First-principles data

r2SCAN+rVV10 predicts that Ca3AlSb3 (Pnma, No. 62) has a conventional cell volume of 819.8 Å³, a number of atoms in the cell of 28 and a volume per atom of 29.28 Å³.

r²SCAN gives Ca2NiAsN (P4/mmm, No. 123) a cell volume (5 atoms) of 90.95 Å³ and a volume per atom of 18.19 Å³.

r²SCAN gives MnCo5Ga6 (P4/mmm, No. 123) a unit cell volume (Z = 1) of 144.0 Å³.

SevenNet-l3i5+D3(BJ) (machine-learned potential) predicts that ZnTlScO4 (R3m, No. 160) has a unit cell volume (hexagonal axes, 21 atoms) of 282.3 Å³ and a volume per atom of 13.45 Å³.

SevenNet-l3i5 (machine-learned potential) predicts that B5N4As (I-4m2, No. 119) (remark: doubtful: it relaxed to a cell whose proportions differ from the given one's by over 8%) has a unit cell volume of 142.5 Å³ and a number of atoms in the cell of 20.

r²SCAN gives NbWGe2Si2 (C2/m, No. 12) a cell volume (Z = 2) of 177.4 Å³.

r²SCAN predicts that CuTaS2 (Pnma) has a unit cell volume (Z = 4) of 262.6 Å³.

r2SCAN+U+rVV10 predicts that Co3O4 (I-4) has a unit cell volume of 182.0 Å³ and a number of formula units Z of 2.

r²SCAN gives Sc6GaN6 (P4/nmm, No. 129) a unit-cell volume (26 atoms) of 320.6 Å³.

r²SCAN predicts that calcium thioaluminate (Fddd, No. 70) has a volume of the unit cell of 4906 Å³ and a number of formula units Z of 32.

r²SCAN predicts that NaZr2N3 (P-3m1, No. 164) has a unit cell volume of 77.58 Å³, a number of atoms in the cell of 6 and a volume per atom of 12.93 Å³.

LDA predicts that MnCoB2 (I-4m2, No. 119) has a unit cell volume of 122.5 Å³ and a number of formula units Z of 4.

rev-vdW-DF2 predicts that PbZnSSe (Amm2) has a unit cell volume of 189.1 Å³, a number of atoms in the cell of 8 and a volume per atom of 23.64 Å³.

MS-B86bl gives BaRhRuSn2 (P4/nmm, No. 129) a cell volume V (10 atoms) of 232.3 Å³.

PBEsol predicts that ZrTi2Pt3GeSi2 (Cm, No. 8) has a unit cell volume (Z = 2) of 315.1 Å³ and a volume per atom of 17.50 Å³.

r²SCAN predicts that PtCd4 (Ccce, No. 68) has a cell volume of 479.0 Å³ and a number of atoms in the cell of 20.